DFT results

SrPd3Sn2 (P6/mmm)
functional: r2SCAN meta-GGA
unscreened Drude plasma energy: 4.86 eV
lowest bare plasma energy over all polarisations: 3.65 eV
ħω of the lowest plasmon: 12.92 eV
plasmonic figure of merit −ε′/ε″ at 633 nm: 0.36
solar absorptance at zero transmittance: 42 %
daylight transmittance of a 10 nm film: 40 %

RbF4 (P1)
functional: r2SCAN shifted to the HSE06 gap
theoretical absorption onset relative to the band gap: 0.00 eV
photon energy hν at the 10 per micron onset of direct absorption: 3.89 eV
optical absorption coefficient for vertical transitions at a wavelength of 589 nm: 0.00 per μm
ideal PCE at 0.5 μm absorber thickness (direct transitions only): 0.2 %

BiZrSc (I4/mmm)
functional: r2SCAN meta-GGA
bulk modulus: 80 GPa

2H-MoS2 (P63/mmc), Y on Mo's site, in the growth that favours it most
functional: r2SCAN+rVV10 with HSE06 band edges
remark: further charges may be stable
E_form at the VBM (q = +1): 4.69 eV
E_form at the VBM (q = 0): 3.98 eV
E_form at the VBM (q = -1): 4.13 eV